Simulation summary

| Formula | Symmetry | Case | Functional | Result |
|---|---|---|---|---|
| (11-20) rhombohedral Al3B2As5 surface | No. 160 | d_slab = 3.7 Å | HSE06 | mean nearest-neighbor separation 2.161 angstrom; height difference between the highest and lowest nuclei in the film 2.732 angstrom; minimum distance between any two atoms 1.972 angstrom |
| tetragonal Rb2NaAsBr2Cl4 | No. 139 | cell parameters taken from Cs2NaAsBr2Cl4 | r²SCAN | mean nearest-neighbor separation 2.811 angstrom; Rb-site bond length averaged over the 12 nearest neighbours 3.801 angstrom |
| triclinic Ag2TlBiI4Br2 | No. 1 | cell parameters taken from Na2TlBiI4Br2 | r²SCAN | mean nearest-neighbor separation 2.881 angstrom; Ag-site bond length averaged over the 6 nearest neighbours 3.190 angstrom |
| tetragonal ordered Mg0.5Zn0.5S | No. 115 | (001) in-plane biaxial strain of +2%, no out-of-plane cell relaxation | r²SCAN | mean nearest-neighbor separation 2.404 angstrom; minimum first-shell distance around Zn 2.384 angstrom; first-shell Zn bond distance (max.) 2.384 angstrom |
| CuTePSe | R3m | on the lattice of CuTeAsSe | HSE06 | mean nearest-neighbor separation 2.469 angstrom; P-site bond length averaged over the 4 nearest neighbours 2.568 angstrom |
| BaSrAgSb | F-43m | on the lattice of BaSrAgBi | HSE06 | mean nearest-neighbor separation 3.580 angstrom; Sb-site bond length averaged over the 8 nearest neighbours 3.580 angstrom |
| orthorhombic GeAs2S2Te2 | No. 44 | cell parameters taken from GeSb2S2Te2 | r²SCAN | mean nearest-neighbor separation 2.407 angstrom; As-site bond length averaged over the 6 nearest neighbours 2.941 angstrom |
| YBiO2Te | P21/m | on the lattice of LaBiO2Te | PBEsol | mean nearest-neighbor separation 2.429 angstrom; Y-site bond length averaged over the 4 nearest neighbours 2.237 angstrom |
| NbTe | P63/mmc | +2% biaxial strain in the (11-20) plane, other dimensions held | r²SCAN | mean nearest-neighbor separation 2.827 angstrom; minimum first-shell distance around Nb 2.690 angstrom; first-shell Nb bond distance (max.) 2.984 angstrom |
| (11-20) trigonal AuCuSnBi surface | No. 156 | d_slab = 6.5 Å | r²SCAN | mean nearest-neighbor separation 2.679 angstrom; height difference between the highest and lowest nuclei in the film 4.684 angstrom; minimum distance between any two atoms 2.612 angstrom |
| AuBe5-type UNi5 | - | (111) in-plane biaxial strain of +4.5%, no out-of-plane cell relaxation | r²SCAN | mean nearest-neighbor separation 2.533 angstrom; minimum first-shell distance around U 2.825 angstrom; first-shell U bond distance (max.) 3.024 angstrom |
| trigonal SrCoPdO6 | No. 162 | uniaxial ε_[0001] = +2%, ε⊥ = 0 | r²SCAN | mean nearest-neighbor separation 1.967 angstrom; minimum first-shell distance around Co 1.848 angstrom; first-shell Co bond distance (max.) 1.848 angstrom |
| monoclinic Ca2VN3 | No. 15 | cell parameters taken from Ca2NbN3 | HSE06 | mean nearest-neighbor separation 1.993 angstrom; V-site bond length averaged over the 5 nearest neighbours 2.013 angstrom |
| tetragonal Mo3Rh2Pt | No. 123 | cell parameters taken from V3Rh2Pt | r²SCAN | mean nearest-neighbor separation 2.646 angstrom; Mo-site bond length averaged over the 12 nearest neighbours 2.680 angstrom |
| tetragonal SrZnPdGe2 | No. 119 | cell parameters taken from SrMgPdGe2 | r²SCAN | mean nearest-neighbor separation 2.741 angstrom; Zn-site bond length averaged over the 4 nearest neighbours 2.591 angstrom |
| cubic DyLi2Pb | No. 225 | cell parameters taken from DyPd2Pb | PBEsol | mean nearest-neighbor separation 2.936 angstrom; Li-site bond length averaged over the 8 nearest neighbours 2.936 angstrom |